Simulation summary

Within r²SCAN, tetragonal Ni2AlSi3 (No. 122) is found to have an average volume per atom of 13 Å³ per atom.